When As₂Ge₃S₃Te₃ (space group R3m, #160) is calculated with rVV10, the cell volume (hexagonal axes, Z = 3) is 841.6 Å³ and the volume per atom is 25.50 Å³.
We ran r2SCAN meta-GGA on Bi₂Sn (space group R-3m, #166) and found that its cell volume (hexagonal axes, 36 atoms) is 1362 Å³.
We ran GGA-PBEsol on AlGa₃N₄ (space group I-42m, #121) and found that its cell volume is 178.2 Å³ and its number of formula units Z is 2.
We ran r2SCAN meta-GGA on ZnCuZrSc (space group F-43m, #216) and found that its cell volume (Z = 4) is 284.8 Å³.
When CoTi (space group Pm-3m, #221) is calculated with MEAM (force field), the cell volume (2 atoms) is 24.93 Å³.
When SrO (space group P6₃/mmc, #194) is calculated with r2SCANh, the cell volume (Z = 2) is 80.88 Å³.
We ran GGA-PBE on AsSbO4 (space group Pnna) and found that its cell volume (24 atoms) is 316.2 Å³.
When In₂Ni₄Sr₃ (space group C2/m, #12) is calculated with r2SCAN meta-GGA, the cell volume (Z = 2) is 407.7 Å³ and the volume per atom is 22.65 Å³.